Q: What does derived from harmonic phonons (r²SCAN, with PBEsol+U's Born charges) give for monoclinic Ni$_{19}$Li$_{2}$Si$_{6}$O$_{32}$ [C2/m]?
A: The harmonic vibrational heat capacity per unit volume at 298 K calculated with r2SCAN is 3.29 MJ/(m³·K).